Q: What does PET-MAD-S 1.6 (machine-learned potential) give for In₃Al₂P₂Sb₃ in R3m?
A: The conventional cell volume (hexagonal axes) is 859.9 Å³, the number of formula units Z is 3 and the volume per atom is 28.66 Å³.

Task: estimate the r2SCAN meta-GGA result for ScMgIr in P6̄2m.
Answer: conventional cell volume (9 atoms) 164.0 Å³

Task: estimate the r2SCAN meta-GGA result for chalcopyrite BeGeP₂.
Answer: conventional cell volume 279.6 Å³ and number of atoms in the cell 16

Task: estimate the r2SCAN meta-GGA result for NdCu₃Ru₄O₁₂ in Im3̄.
Answer: conventional cell volume (40 atoms) 414.4 Å³ and volume per atom 10.36 Å³

Q: What does GFN1-xTB (tight binding) give for aluminum arsenide (AlAs)?
A: The conventional cell volume (8 atoms) is 173.7 Å³.

Q: What does GGA-PBEsol give for Ba₂Au₄SiGeS₄Se₄ in P2?
A: The conventional cell volume is 403.4 Å³, the number of formula units Z is 1 and the volume per atom is 25.21 Å³.

Q: What does r2SCAN meta-GGA give for Ag₄CuIr₃(SO₄)₈ in P1̄?
A: The conventional cell volume is 602.9 Å³ and the number of atoms in the cell is 48.

Task: estimate the rev-vdW-DF2 result for HfZrTiN3 in Imm2.
Answer: conventional cell volume 133.9 Å³ and number of formula units Z 2